Formula; Symmetry; Method; Conventional cell volume [Å³]; Number of atoms in the cell; Volume per atom [Å³]
monoclinic Ag2Ga2TeS3; C2, #5; MACE-MPA-0 (machine-learned potential); 390.1; 16; 24.38